DFT results

r2SCAN predicts that Hf3Co2Ru (space group P4/mmm, #123) has a hull distance of 11 meV atom⁻¹, a crystal binding energy relative to isolated atoms of 6.36 eV atom⁻¹, a density of states at the Fermi level of 0.36 per eV per atom, an unrenormalized Sommerfeld coefficient γ0 of 5.10 mJ/(mol K²), a D_calc of 12.84 g/cm3 and a ΔHf (incl. SOC) of -0.562 eV atom⁻¹.

r2SCAN gives La3Pt5Si (space group Imma) a hull distance of 16 meV atom⁻¹, a crystal binding energy relative to isolated atoms of 6.19 eV atom⁻¹, a density of states at the Fermi level of 0.48 per eV per atom, an unrenormalized Sommerfeld coefficient γ0 of 10.08 mJ/(mol K²), a D_calc of 12.52 g/cm3 and a ΔHf (incl. SOC) of -1.164 eV atom⁻¹.

r²SCAN+U predicts that Ca3Ni2O7 (space group Cmc21) has a hull distance of 76 meV atom⁻¹, a density of states at the Fermi level of 0.14 per eV per atom, an unrenormalized Sommerfeld coefficient γ0 of 3.8 mJ/(mol K²) and a D_calc of 4.42 g/cm3.

r2SCAN predicts that La5Sc4Pt4 (space group I4/m, #87) has a hull distance of 105 meV atom⁻¹, a crystal binding energy relative to isolated atoms of 5.31 eV atom⁻¹, a density of states at the Fermi level of 1.04 per eV per atom, an unrenormalized Sommerfeld coefficient γ0 of 31.9 mJ/(mol K²), a D_calc of 8.18 g/cm3 and a ΔHf (incl. SOC) of -0.805 eV atom⁻¹.

r2SCAN predicts that β-Ta (space group P42/mnm, #136) has a hull distance of 0.0 meV atom⁻¹, a crystal binding energy relative to isolated atoms of 7.97 eV atom⁻¹, a density of states at the Fermi level of 0.70 per eV per atom, an unrenormalized Sommerfeld coefficient γ0 of 1.64 mJ/(mol K²), a D_calc of 16.3 g/cm3 and a ΔHf (incl. SOC) of -0.013 eV atom⁻¹. In the lab, it shows a density of 16.326 g/cm³ (β). In the lab, Ta (Im-3m) shows a cohesive energy of 186.8 kcal/mol (298 K). In the lab, Ta (bcc, Im-3m) shows a Sommerfeld coefficient of 5.9 mJ/(mol K²).

r2SCAN gives FeIr5 (space group P4/mmm, #123) a hull distance of 41 meV atom⁻¹, a crystal binding energy relative to isolated atoms of 6.76 eV atom⁻¹, a density of states at the Fermi level of 0.79 per eV per atom, an unrenormalized Sommerfeld coefficient γ0 of 11.22 mJ/(mol K²), a D_calc of 20.29 g/cm3 and a ΔHf (incl. SOC) of -0.046 eV atom⁻¹.

r2SCAN predicts that Zr2In5 (space group P4/mbm, #127) has a hull distance of 0.0 meV atom⁻¹, a crystal binding energy relative to isolated atoms of 3.70 eV atom⁻¹, a density of states at the Fermi level of 0.52 per eV per atom, an unrenormalized Sommerfeld coefficient γ0 of 8.61 mJ/(mol K²) and a D_calc of 7.57 g/cm3.

r²SCAN+rVV10 gives YSnTe (space group P4/nmm) a hull distance of 22 meV atom⁻¹, a crystal binding energy relative to isolated atoms of 4.59 eV atom⁻¹, a density of states at the Fermi level of 0.46 per eV per atom, an unrenormalized Sommerfeld coefficient γ0 of 3.27 mJ/(mol K²), a D_calc of 6.66 g/cm3 and a ΔHf (incl. SOC) of -1.146 eV atom⁻¹.

r2SCAN gives ScCuAuAl (space group F-43m, #216) a hull distance of 48 meV atom⁻¹, a crystal binding energy relative to isolated atoms of 4.32 eV atom⁻¹, a density of states at the Fermi level of 0.38 per eV per atom, an unrenormalized Sommerfeld coefficient γ0 of 3.60 mJ/(mol K²), a D_calc of 8.55 g/cm3 and a ΔHf (incl. SOC) of -0.604 eV atom⁻¹.

r2SCAN predicts that Pt6Cu5Au (space group Immm) has a hull distance of 52 meV atom⁻¹, a crystal binding energy relative to isolated atoms of 4.86 eV atom⁻¹, a density of states at the Fermi level of 0.82 per eV per atom, an unrenormalized Sommerfeld coefficient γ0 of 23.2 mJ/(mol K²), a D_calc of 16.68 g/cm3 and a ΔHf (incl. SOC) of -0.103 eV atom⁻¹.

r2SCAN predicts that TbCr6Ge6 (space group Amm2) has a hull distance of 0.0 meV atom⁻¹, a density of states at the Fermi level of 0.33 per eV per atom, an unrenormalized Sommerfeld coefficient γ0 of 10.0 mJ/(mol K²), a D_calc of 7.30 g/cm3 and a net magnetic moment excluding 4f moments of 0.00 μB per formula unit.

r2SCAN predicts that Pd2CuAg (space group P4/mmm, #123) has a hull distance of 60 meV atom⁻¹, a crystal binding energy relative to isolated atoms of 3.78 eV atom⁻¹, a density of states at the Fermi level of 0.41 per eV per atom, an unrenormalized Sommerfeld coefficient γ0 of 3.88 mJ/(mol K²) and a D_calc of 10.86 g/cm3.

r2SCAN gives Ag2Au3Zn4 (space group C2/m, #12) a hull distance of 15 meV atom⁻¹, a crystal binding energy relative to isolated atoms of 2.60 eV atom⁻¹, a density of states at the Fermi level of 0.25 per eV per atom, an unrenormalized Sommerfeld coefficient γ0 of 5.31 mJ/(mol K²), a D_calc of 12.45 g/cm3 and a ΔHf (incl. SOC) of -0.169 eV atom⁻¹.

r2SCAN gives WCo5Ga4 (space group P4/mmm, #123) a hull distance of 24 meV atom⁻¹, a crystal binding energy relative to isolated atoms of 4.42 eV atom⁻¹, a density of states at the Fermi level of 0.27 per eV per atom, an unrenormalized Sommerfeld coefficient γ0 of 6.3 mJ/(mol K²), a D_calc of 10.46 g/cm3 and a ΔHf (incl. SOC) of -0.125 eV atom⁻¹.

r2SCAN predicts that YMg5Sn6 (space group C2/m, #12) has a hull distance of 147 meV atom⁻¹, a crystal binding energy relative to isolated atoms of 2.86 eV atom⁻¹, a density of states at the Fermi level of 0.38 per eV per atom, an unrenormalized Sommerfeld coefficient γ0 of 10.8 mJ/(mol K²), a D_calc of 5.17 g/cm3 and a ΔHf (incl. SOC) of -0.176 eV atom⁻¹.

r2SCAN predicts that Mn2Pd3Cu2 (space group C2/m) has a hull distance of 48 meV atom⁻¹, a crystal binding energy relative to isolated atoms of 4.11 eV atom⁻¹, a density of states at the Fermi level of 0.38 per eV per atom, an unrenormalized Sommerfeld coefficient γ0 of 6.30 mJ/(mol K²) and a D_calc of 9.48 g/cm3.

r2SCAN predicts that Mn2Pd9As (space group P4/mmm) has a hull distance of 77 meV atom⁻¹, a crystal binding energy relative to isolated atoms of 4.16 eV atom⁻¹, a density of states at the Fermi level of 0.68 per eV per atom, an unrenormalized Sommerfeld coefficient γ0 of 19.2 mJ/(mol K²) and a D_calc of 10.6 g/cm3.

r²SCAN+rVV10 gives BaAg4Sb3 (space group P4/mmm, #123) a hull distance of 51 meV atom⁻¹, a crystal binding energy relative to isolated atoms of 3.22 eV atom⁻¹, a density of states at the Fermi level of 0.30 per eV per atom, an unrenormalized Sommerfeld coefficient γ0 of 5.60 mJ/(mol K²), a D_calc of 7.61 g/cm3 and a ΔHf (incl. SOC) of -0.313 eV atom⁻¹.

r2SCAN predicts that Ti3MoPd2 (space group Cmmm, #65) has a hull distance of 9 meV atom⁻¹, a crystal binding energy relative to isolated atoms of 5.11 eV atom⁻¹, a density of states at the Fermi level of 0.89 per eV per atom, an unrenormalized Sommerfeld coefficient γ0 of 12.54 mJ/(mol K²) and a D_calc of 8.06 g/cm3.

r2SCAN gives IrCu3 (space group R-3m, #166) a hull distance of 53 meV atom⁻¹, a crystal binding energy relative to isolated atoms of 4.65 eV atom⁻¹, a density of states at the Fermi level of 0.51 per eV per atom, an unrenormalized Sommerfeld coefficient γ0 of 4.76 mJ/(mol K²), a D_calc of 12.8 g/cm3 and a ΔHf (incl. SOC) of 0.043 eV atom⁻¹.

r2SCAN gives Rh6PdPt (space group P4/mmm, #123) a hull distance of 54 meV atom⁻¹, a crystal binding energy relative to isolated atoms of 5.26 eV atom⁻¹, a density of states at the Fermi level of 1.61 per eV per atom, an unrenormalized Sommerfeld coefficient γ0 of 30.40 mJ/(mol K²), a D_calc of 13.57 g/cm3 and a ΔHf (incl. SOC) of 0.036 eV atom⁻¹.

r2SCAN predicts that Ca4PdGe (space group C2/c, #15) has a hull distance of 77 meV atom⁻¹, a crystal binding energy relative to isolated atoms of 3.27 eV atom⁻¹, a density of states at the Fermi level of 0.49 per eV per atom, an unrenormalized Sommerfeld coefficient γ0 of 6.90 mJ/(mol K²) and a D_calc of 3.20 g/cm3.

r2SCAN predicts that TaPdPt2 (space group Pmmn) has a hull distance of 0.0 meV atom⁻¹, a crystal binding energy relative to isolated atoms of 6.58 eV atom⁻¹, a density of states at the Fermi level of 0.41 per eV per atom, an unrenormalized Sommerfeld coefficient γ0 of 3.84 mJ/(mol K²), a D_calc of 18.22 g/cm3 and a ΔHf (incl. SOC) of -0.715 eV atom⁻¹.

r2SCAN gives YPd9Au2 (space group P4/mmm, #123) a hull distance of 18 meV atom⁻¹, a crystal binding energy relative to isolated atoms of 4.32 eV atom⁻¹, a density of states at the Fermi level of 0.92 per eV per atom, an unrenormalized Sommerfeld coefficient γ0 of 26.0 mJ/(mol K²), a D_calc of 12.39 g/cm3 and a ΔHf (incl. SOC) of -0.332 eV atom⁻¹.